Task: estimate the GW (G₀W₀@HSE06) result for Fe3O4 [Imma].
Answer: separation of the spin-resolved valence band edges E_v↑ and E_v↓ 1.85 eV, absolute energy difference between the majority- and minority-spin CBMs 0.98 eV, Z_VBM 0.64 and CBM quasiparticle weight Z 0.70